DFT results

Formula; Space group; Case; Functional; Remark; Result
Ta2FeNiSn2; I-42d; -; r²SCAN; -; "Ni-site V_zz -0.78 ×10²¹ V/m²; η_Q(Ni) 0.00; Ni quadrupolar coupling magnitude 3.05 MHz; position of the highest-frequency peak in the nickel NQR spectrum 1.53 MHz; Sn-site V_zz -2.76 ×10²¹ V/m²; η_Q(Sn) 0.90"
monoclinic La8RuAl2; C2/m, No. 12; -; r²SCAN; -; "occupation n_5d per La atom 2.3; mean energy of the filled lanthanum 5d states measured from the Fermi level -1.36 eV; occupation n_4f per La atom 0.2; mean energy of the filled lanthanum 4f states measured from the Fermi level -1.08 eV; occupation n_4d per Ru atom 7.3; mean energy of the filled ruthenium 4d states measured from the Fermi level -2.12 eV"
monoclinic CaY2Te4; P2/m, No. 10; -; r2SCAN+rVV10; -; volume per atom 34.2 Å3/atom
triclinic LiRh(IO3)4; P-1, No. 2; -; r2SCAN+rVV10; -; "mean Bader basin volume V_Bader of Li 3.0 Å3; mean Bader basin volume V_Bader of Rh 11.9 Å3; mean Bader basin volume V_Bader of I 15.9 Å3; mean Bader basin volume V_Bader of O 14.3 Å3"
PdBr2; C2/c; holes; r2SCAN+SOC; The undoped crystal's own electrons and holes change the coefficient by 10 μV/K or more up to 10¹⁸ per cm³ at 600 K and up to 10¹⁹ at 900 K, and the second set's often at heavier doping and lower temperature too. Those values, of which some even have their sign reversed, hang on the gap, and on giving electrons and holes the same relaxation time. r2SCAN usually makes a gap too narrow. HSE06 gives these bands a gap of 1.84 eV; "Seebeck coefficient at 900 K and a carrier concentration of 1e+18 cm⁻³ -302 uV/K; Seebeck coefficient at 900 K and a carrier concentration of 1e+19 cm⁻³ 188 uV/K; Seebeck coefficient at 900 K and a carrier concentration of 1e+20 cm⁻³ 380 uV/K; Seebeck coefficient at 900 K and a carrier concentration of 1e+21 cm⁻³ 201 uV/K"
trigonal ordered Ta0.5Nb0.5S; P-31m, No. 162; -; LDA; -; volume per atom 14.7 Å3/atom
orthorhombic Y12Co5Te; Immm, No. 71; -; r²SCAN; -; "plasma frequency 1.41 eV; rms Fermi velocity ⟨v_F²⟩^(1/2) 1.98 ×10⁵ m/s; interconnect figure of merit ρλ 55.7 ×10⁻¹⁶ Ω m²; lowest plasma frequency ω_p 0.98 eV; largest principal plasma frequency 1.78 eV; ρλ product along the best axis 39.1 ×10⁻¹⁶ Ω m²"
trigonal Mn2Os(CN)6; P-31m, No. 162; -; r²SCAN; -; atomisation energy per atom including spin-orbit effects 5.95 eV per atom
cubic Pb2GaNbO6; Fm-3m, No. 225; -; MS0; -; volume per atom 12.5 Å3/atom
SrMg2Ag2Ga2; R-3m; -; r²SCAN; -; "shear modulus of elasticity 22.9 GPa; Young's modulus 58.8 GPa; ν 0.28; ρ_calc 5.24 g/cc; bulk modulus B 41.9 GPa; universal anisotropy 1.6"
monoclinic Cs2CdBiH; P2_1/m, No. 11; -; r2SCAN+rVV10; -; "hull distance 19 meV/atom; cohesion energy 1.95 eV per atom; ρ_calc 5.07 g/cc; heat of formation with spin-orbit effects included -0.386 eV per atom"
monoclinic SrZrSi2O7; P2_1/c, No. 14; holes; r2SCAN+SOC; The holes are so heavy that they may hop rather than move in bands, which the calculation assumes; maximum PF/τ at 300 K 4.8 ×10¹⁰ W/(m K² s)
μ-Mo6Fe7; -; -; r²SCAN; -; enthalpy of formation 0.13 eV per atom
orthorhombic In2Ga4Al; Cmmm, No. 65; -; r²SCAN; -; "shortest Ga–Al distance 2.82 angstrom; minimum Ga–Ga interatomic distance 2.90 angstrom; minimum In–In interatomic distance 3.02 angstrom"
monoclinic Cu3In2GaSe6; C2, No. 5; -; r²SCAN; -; "electron effective mass at 6° from the a axis 0.052 mₑ; conduction-band effective mass normal to that direction 0.053 mₑ"
tetragonal Hf2Pd; I4/mmm, No. 139; -; r²SCAN; metallic, and in good metals electrons carry most of the heat; "electronic contribution to the thermal conductivity at 300 K (Wiedemann–Franz law) 43 W/m-K; Pugh's ratio B/G 2.50; longitudinal elastic wave velocity (v_l) 4.07 km/s; transverse sound velocity 2.08 km/s; Debye sound velocity v_D 2.33 km/s; Debye temperature θ_D 258 K; minimum lattice thermal conductivity κ_min 0.64 W/m-K"